First-principles data

* C11H9NO2Se (P-1): r2SCAN+rVV10 energy above hull (E_hull) 368 meV per atom, atomisation energy per atom 4.95 eV per atom, mass per unit volume 1.79 g/cm³
* IrMg2Ca6 (Fm-3m): r2SCAN elastic tensor component C11 33.9 GPa, elastic tensor component C12 17.5 GPa, elastic tensor component C44 15.2 GPa
* CuRh6Nb5 (Immm): r2SCAN absorptive part of the interband relative permittivity at 0.5 eV 94, absorptive part of the interband relative permittivity at 0.75 eV 74, absorptive part of the interband relative permittivity at 1 eV 66, absorptive part of the interband relative permittivity at 1.25 eV 56, absorptive part of the interband relative permittivity at 1.5 eV 43, absorptive part of the interband relative permittivity at 2 eV 32
* PdCuTeO6 (C2/c): r2SCAN energy separation to the next valence band of the same spin 0.00 eV